First-principles data

Crystal & Symmetry & Method & Result \\
\hline
NSc2Y & R-3m & DFT-r2SCAN & number of interstitial electrons per formula unit 0.07 \\
Br2IPbRb & P4/mbm & r2SCAN+rVV10 & principal EFG component V_zz at the I site 27.1 ×10²¹ V/m²; I quadrupolar asymmetry parameter η_Q 0.00; absolute value of eQV_zz/h at the iodine nucleus 451 MHz; highest ν_NQR(I) 135 MHz; principal EFG component V_zz at the Br site 17.6 ×10²¹ V/m²; Br quadrupolar asymmetry parameter η_Q 0.17 \\